chalcopyrite SnMgAs₂ / full matrix elements in PBEsol, on HSE06's bands / μe from full e–ph matrix elements 4000 cm2/V·s